BN in P42/mnm by a learned potential, quasi-harmonic to first order, at constant pressure, on a structure that the potential relaxed and DFT didn't -> heat capacity at constant pressure at 300 K by a learned potential 18.8 J/(mol K); vs experiment: BN (hexagonal, P63/mmc): heat capacity = 19.4 J/(mol K) (ceramic, 298 K)
Al₂O₃ in R3̄c by a learned potential, quasi-harmonic to first order, at constant pressure, on a structure that the potential relaxed and DFT didn't -> heat capacity at constant pressure at 300 K by a learned potential 78.5 J/(mol K); vs experiment: heat capacity = 79.04 J/(mol K) (alpha, 298.15 K)